Simulation summary

compound	space group	theory	spin-only magnetisation [T]	observed
CoFeS4	P21/c	r2SCAN + SOC	0.14	-
NbV2Ir3	P4/mmm	r2SCAN + SOC	0.22	-
Sc3TiCo4	P4/mmm	r2SCAN + SOC	0.15	-
Ni2RhGa	P4/mmm	r2SCAN + SOC	0.33	-
Sc6Fe2Co	Immm	r2SCAN + SOC	0.23	-
CrSnGeO6	P42nm	r2SCAN + SOC	0.25	-
MnNbS4	P2/m	r2SCAN + SOC	0.37	-
Rh2PdSn	Fm-3m	r2SCAN + SOC	0.13	-
MnNi3	Cmmm	r2SCAN + SOC	1.48	MnNi3 (Pm-3m): saturation magnetisation 1.13 T (aged for maximum atomic ordering, approximate value)
Fe2Ni	Cmcm	r2SCAN + SOC	2.19	-
FeNiIr6	P4/mmm	r2SCAN + SOC	0.23	-